Calculated properties

Task: estimate the PBEsol+DMFT result for Ag1 Co4 Cu1 [No. 129] (2 + 2 superlattice).
Answer: electronic specific-heat coefficient γ 147.12 mJ/(mol K²)

Q: What does PBEsol+DMFT give for As1 P1 V1 W1 (010) [No. 31] (11.4 Å film)?
A: The electronic specific-heat coefficient γ is 5.944 mJ/(mol K²).

Q: What does PBEsol+DMFT give for the (100) surface of LaNiAs2 [P4/nmm] (7.9 Å film)?
A: The electronic specific-heat coefficient γ is 10.240 mJ/(mol K²).

Task: estimate the PBEsol+DMFT result for Cu1 Mg3 S3 Se1 [No. 8] (on the lattice of Mg3CdS3Se).
Answer: electronic specific-heat coefficient γ 13.600 mJ/(mol K²)

Task: estimate the PBEsol+DMFT result for Hf3 K4 S8 Ti1 [No. 166].
Answer: electronic specific-heat coefficient γ 29.70 mJ/(mol K²)

Task: estimate the PBEsol+DMFT result for Ni5 Pt4 [No. 139].
Answer: electronic specific-heat coefficient γ 73.836 mJ/(mol K²)

Task: estimate the PBEsol+DMFT result for Ni1 Si1 Y1 [No. 129].
Answer: electronic specific-heat coefficient γ 7.665 mJ/(mol K²)

Task: estimate the PBEsol+DMFT result for C3 Ta2 V2 [No. 12].
Answer: electronic specific-heat coefficient γ 10.339 mJ/(mol K²)

Task: estimate the PBEsol+DMFT result for HT-TiPtGe.
Answer: electronic specific-heat coefficient γ 1.074 mJ/(mol K²)

Q: What does PBEsol+DMFT give for I6 Pb1 Pd1 [No. 166] (+0.75% biaxial strain in the (0001) plane)?
A: The electronic specific-heat coefficient γ is 5.968 mJ/(mol K²).

Task: estimate the PBEsol+DMFT result for Mo1 Os3 [No. 59].
Answer: electronic specific-heat coefficient γ 7.512 mJ/(mol K²)

Q: What does PBEsol+DMFT give for VGe2 [I4/mmm] (+3.6% shear strain between [001] and [110])?
A: The electronic specific-heat coefficient γ is 3.672 mJ/(mol K²).

Q: What does PBEsol+DMFT give for Ni1 S4 W1 [No. 13]?
A: The electronic specific-heat coefficient γ is 9.894 mJ/(mol K²).

Q: What does PBEsol+DMFT give for γ-trititanium pentoxide (Ti3O5) (-1.2% uniaxial strain along [100])?
A: The electronic specific-heat coefficient γ is 17.560 mJ/(mol K²).

Task: estimate the PBEsol+DMFT result for Mo1 Pt1 W2 [No. 47].
Answer: electronic specific-heat coefficient γ 7.432 mJ/(mol K²)

Task: estimate the PBEsol+DMFT result for Nb1 W3 [No. 63].
Answer: electronic specific-heat coefficient γ 3.696 mJ/(mol K²)

Task: estimate the PBEsol+DMFT result for Rh1 W1 (110) [No. 123] (5.8 Å film).
Answer: electronic specific-heat coefficient γ 5.488 mJ/(mol K²)

Q: What does PBEsol+DMFT give for Hf1 Mo1 Si4 Ta4 [No. 83]?
A: The electronic specific-heat coefficient γ is 15.07 mJ/(mol K²).

Task: estimate the PBEsol+DMFT result for Ga1 Hg1 Mg1 Ti1 [No. 47].
Answer: electronic specific-heat coefficient γ 5.716 mJ/(mol K²)

Q: What does PBEsol+DMFT give for C4 Ta3 V1 [No. 221] (+1.6% uniaxial strain along [001])?
A: The electronic specific-heat coefficient γ is 10.024 mJ/(mol K²).

Task: estimate the PBEsol+DMFT result for Al1 Cu6 Ti5 [No. 71] (+0.8% biaxial strain in the (010) plane).
Answer: electronic specific-heat coefficient γ 72.34 mJ/(mol K²)

Q: What does PBEsol+DMFT give for Nb2 Re1 Se8 W1 [No. 25]?
A: The electronic specific-heat coefficient γ is 21.25 mJ/(mol K²).

Task: estimate the PBEsol+DMFT result for Ge1 Nb2 Se2 [No. 166] (-3.6% uniaxial strain along [1-100]).
Answer: electronic specific-heat coefficient γ 7.305 mJ/(mol K²)

Task: estimate the PBEsol+DMFT result for Rh1 Y1 [No. 11].
Answer: electronic specific-heat coefficient γ 0.876 mJ/(mol K²)